We ran DFT (r2SCAN) on Zn substituting for Ga in HfNiGa (P-62m) (1 in 9) and found that its ΔE_sub is 0.61 eV.
We ran DFT (LDA) on W substituting for Nb in TaNbRu4Rh2 (P4/mmm) (1 in 4) (remark: doubtful: it includes the strain energy of another functional's geometry) and found that its ΔE_sub is 0.51 eV.
When F_N in La3B2N4 (Immm, orthorhombic) (substitution level 1/16) is calculated with hybrid DFT (HSE06), the ΔE_sub is -1.96 eV.
When Bi substituting for Si in Mg2Pd3Si (R-3m) (1 in 4) is calculated with DFT (r2SCAN), the ΔE_sub is 1.69 eV.
When Na_Mg in Mg6TiO8 (Fm-3m, cubic) (substitution level 1/24) is calculated with DFT (r2SCAN), the ΔE_sub is 4.65 eV.
We ran PET-MAD-S 1.6 (machine-learned potential) on Pb_Mg in MgLaPd4In2 (R-3m, rhombohedral) (substitution level 1/4) and found that its ΔE_sub is 1.64 eV.
When Mg_In in ordered In0.25Ga0.75P (Amm2, orthorhombic) (substitution level 1/4) is calculated with DFT-PBEsol, the ΔE_sub is 0.25 eV.
We ran hybrid DFT (HSE06) on Sr_Ba (next to 4 Ag and 3 Cu) in Ba2AgCu (Pmc21, orthorhombic) (substitution level 1/16) (remark: doubtful: it includes the strain energy of another functional's geometry) and found that its ΔE_sub is -0.04 eV.
We ran DFT-PBEsol on Mg_Si in 3C-silicon carbide (substitution level 1/27) and found that its ΔE_sub is 4.42 eV.
When Lu_Ti in Sn2TiO4 (P42/mbc, tetragonal) (substitution level 1/4) is calculated with BLYP (remark: doubtful: it includes the strain energy of another functional's geometry), the ΔE_sub is 0.36 eV.
We ran hybrid DFT (HSE06) on Zr_Hf in GeHfO3 (R3m, rhombohedral) (substitution level 1/9) and found that its ΔE_sub is 0.12 eV.
We ran r2SCAN+rVV10 on Bi_As (site 6 of 7) in Ga5Al3PAs7 (P1, triclinic) (substitution level 1/14) and found that its ΔE_sub is 1.68 eV.
When Sn_Au in Au3Cu (Pm-3m, cubic) (substitution level 1/24) is calculated with r2SCAN+SOC (remark: doubtful: it includes the strain energy of another functional's geometry), the ΔE_sub is 0.22 eV.
We ran SOGGA on Pb_Ca (site 2 of 2) in Ca3V2O8 (calcium orthovanadate) (C2/m, monoclinic) (substitution level 1/12) (remark: doubtful: it includes the strain energy of another functional's geometry) and found that its ΔE_sub is 4.24 eV.
When Sc_Ca (next to 4 As and 6 Pt) in CaPtAs (Pmc21, orthorhombic) (substitution level 1/8) is calculated with WC (remark: doubtful: it includes the strain energy of another functional's geometry), the ΔE_sub is 0.06 eV.
When Cu_Au in BaAu (Pnma, orthorhombic) (substitution level 1/16) is calculated with vdW-DF3-opt1 (remark: doubtful: it includes the strain energy of another functional's geometry), the ΔE_sub is 1.45 eV.
We ran DFT (LDA) on Al_Sb in tetradymite-type Sb2SeTe2 (substitution level 1/14) (remark: doubtful: it includes the strain energy of another functional's geometry) and found that its ΔE_sub is -0.84 eV.
When Al_Zn in Mg3Cu2Zn2P4 (P-3m1, trigonal) (substitution level 1/8) is calculated with DFT-PBEsol, the ΔE_sub is 0.22 eV.
We ran hybrid DFT (HSE06) on C_N in CaNiN (calcium nickel nitride) (P42/mmc, tetragonal) (substitution level 1/8) and found that its ΔE_sub is 1.74 eV.
We ran DFT-PBEsol on Se_Br (site 1 of 3) in KTl4Br5 (Immm, orthorhombic) (substitution level 1/15) (remark: doubtful: it relaxed to a cell whose proportions differ from the given one's by over 8%) and found that its ΔE_sub is 2.20 eV.
We ran r2SCAN+SOC on Ga_Si in tetragonal yttrium disilicide (substitution level 1/36) and found that its ΔE_sub is -0.42 eV.
We ran DFT (r2SCAN) on As_Si in Pt5PbSi (P4/mmm, tetragonal) (substitution level 1/4) and found that its ΔE_sub is 1.74 eV.
We ran r2SCAN+rVV10 on Pb_Ga in Li2InGaSe4 (I-4, tetragonal) (substitution level 1/5) and found that its ΔE_sub is 1.66 eV.
When Ge_In (next to 2 As and 2 P) in In3PAsSb (P-4m2, tetragonal) (substitution level 1/12) is calculated with SCAN+rVV10 (remark: doubtful: it includes the strain energy of another functional's geometry), the ΔE_sub is 1.18 eV.
We ran DFT-PBEsol on Ge_Al in CoAl2 (P4/mmm, tetragonal) (substitution level 1/16) and found that its ΔE_sub is 0.39 eV.
When Hf substituting for Nb in Ti3NbGe8 (C222) (1 in 4) is calculated with optB88-vdW (remark: doubtful: it includes the strain energy of another functional's geometry), the ΔE_sub is -0.52 eV.
We ran r2SCAN+rVV10 on Pd substituting for Pt in MgScPtCu (F-43m) (1 in 8) and found that its ΔE_sub is 0.78 eV.
When Te_I in Sr2OI2 (Ibam, orthorhombic) (substitution level 1/12) is calculated with DFT (r2SCAN), the ΔE_sub is 2.19 eV.
We ran hybrid DFT (HSE06) on Mn substituting for Ag in hcp Ag (P63/mmc) (1 in 36) (remark: doubtful: it includes the strain energy of another functional's geometry) and found that its ΔE_sub is -0.13 eV.
We ran PET-OMat-S (machine-learned potential) on Ta_Nb in Nb2Ru6B (Fm-3m, cubic) (substitution level 1/8) and found that its ΔE_sub is -0.32 eV.
When Al_Pb in beta-lead dioxide (P42/mnm, tetragonal) (substitution level 1/8) is calculated with DFT-PBEsol, the ΔE_sub is -3.21 eV.
We ran DFT-PBEsol on Zn_Ge in TaGe2 (tantalum digermanide) (P3212, trigonal) (substitution level 1/18) and found that its ΔE_sub is 0.17 eV.